Q: What does r2SCAN give for Nb8Ir (Fmmm, No. 69)?
A: The compression modulus is 199 GPa.

Q: What does r2SCAN give for ordered Al0.5In0.5Sc (Pmmm, No. 47) (cell parameters taken from MgSc2In)?
A: The lowest ω_opt(Γ) (< 0 if imaginary) is 114.5 cm⁻¹.